DFT results

Compound; Symmetry; System; Theory; Remark; Result
BaMgB2O5; C2; +0.5% biaxial strain in the (100) plane; SevenNet-0+D3(BJ) (machine-learned potential); -; frequency of the lowest Γ-point optical mode (negative values denote imaginary frequencies) 102.8 cm-1
ZnPd7; Fm-3m, No. 225; -; DFT (r2SCAN); the magnetic order is undecided; "largest site-resolved magnetic moment 0.17 μB; saturation magnetisation μ_0M_s 0.11 T; modulus of the electron spin polarization P(EF) 31 %; ferromagnetic stabilization energy relative to the lowest competing magnetic order 1 meV per magnetic atom"